DFT results

CsTh6Ga2Al5Ge2Si9 in P-6m2, no. 187; r2SCAN; unit cell volume (Z = 1) 560.0 Å³
PbSnSbBi in R3m, no. 160; PBE; conventional cell volume (hexagonal axes, 12 atoms) 416.7 Å³